First-principles data

Compound; Symmetry; Case; Theory; Result
ordered Mg0.4Cd0.4Zn0.2Se; R3m; -; PBEsol; E_f -0.8 eV per atom
BaO8P2Zn2; P21/c; -; r2SCAN; "vibrational contribution to the free energy at 50 K 82 meV atom⁻¹; vibrational contribution to the free energy at 100 K 80 meV atom⁻¹; vibrational contribution to the free energy at 200 K 69 meV atom⁻¹; vibrational contribution to the free energy at 298 K 51 meV atom⁻¹; vibrational contribution to the free energy at 600 K -36 meV atom⁻¹; vibrational contribution to the free energy at 1000 K -204 meV atom⁻¹"
FO3TlU; P21/m; -; r2SCAN; "hole effective mass mh* at 2° from [100] 3.4 mₑ; hole mass along the b-axis 7.5 mₑ; mh at 2° to the (001) plane normal 23 mₑ"
MnNaSe3V; P21/m; -; r2SCAN; valence-band separation Ev1 − Ev2 within the VBM spin channel 0.16 eV
I-42d ZnSiAs2(100) on Pnma CaTiO3(010); -; -; r2SCAN+rVV10 with HSE06 band edges; "VBM of ZnSiAs2 relative to CaTiO3 3.15 eV; CBM of ZnSiAs2 relative to CaTiO3 0.91 eV"
zinc metaborate; C2/c; T = 300 K; r2SCAN; "phonon thermal conductivity 9.2 W/m·K; isotope-pure lattice thermal conductivity (LTC) 9.5 W/m·K; lattice thermal conductivity of a polycrystal with 100 nm grains 7.2 W/m·K; lattice component of thermal diffusivity 3.2 mm²/s; ρc_v 2.85 MJ/(m³ K); heat-capacity-weighted relative anharmonic linewidth (% of phonon frequency) 1.6"
AgFe2Ni9; P4/mmm; -; r2SCAN; "plasma frequency ωp 6.12 eV; rms band velocity at the Fermi level 5.01 ×10⁵ m/s; ρλ 8.89 ×10⁻¹⁶ Ω m²; minimum plasma energy ħω_p 5.81 eV; ħω_p (max) 6.26 eV; ρλ product along the best axis 7.89 ×10⁻¹⁶ Ω m²"
InMg2Pd3; R-3m; -; r2SCAN; "density 7.33 g/cm^3; E_hull (compound itself excluded from the hull) 207 meV atom⁻¹; N(EF) 0.31 per eV per atom"
ordered Ga0.5Al0.5As0.5Sb0.5; Pmm2; under 1.5 GPa; r2SCAN; atomic volume 25 Å^3/atom
FHS; P212121; -; HSE06+D3; calculated VBM–CBM gap 3.5 eV
Sc3Te2; Pnma; -; r2SCAN; atomic volume 24 Å^3/atom
Ag2BeS4Sn; I-42m; -; r2SCAN; "rms thermal displacement of Ag atoms parallel to c at 298 K 0.126 Å; root-mean-square displacement of silver perpendicular to the c axis at 298 K 0.203 Å; rms thermal displacement of Be atoms parallel to c at 298 K 0.118 Å; root-mean-square displacement of beryllium perpendicular to the c axis at 298 K 0.110 Å; rms thermal displacement of Sn atoms parallel to c at 298 K 0.105 Å; root-mean-square displacement of tin perpendicular to the c axis at 298 K 0.098 Å"
Mg2O6ScTa; R3; -; r2SCAN+D3(BJ); "calculated widest band gap in the vicinity of the Fermi level 4.962 eV; calculated energy gap between occupied and unoccupied states 4.962 eV"
Al4Cu15Zn; P4/mmm; -; r2SCAN; "unscreened free-electron (Drude) plasma energy 8.36 eV; minimum principal-axis bare plasma energy ħω_p,min 8.10 eV; lowest plasmon excitation energy 13.78 eV; negative of the ratio of the real to the imaginary part of the permittivity at 633 nm 4.9; solar absorptance of an opaque sample 20 %; visible light transmittance of a 10 nm film 56 %"
gadolinite-(Y) (Be2FeO10Si2Y2); -; T = 600 K; r2SCAN+U; "lattice thermal conductivity along the a axis 3.5 W/m·K; κL,b 3.4 W/m·K; lattice thermal conductivity along the c axis 3.7 W/m·K"
GaRu3Y2; P63/mmc; -; r2SCAN; "local magnetic moment on Y -0.12 μB; local magnetic moment on Ru 0.88 μB; local magnetic moment on Ga -0.03 μB"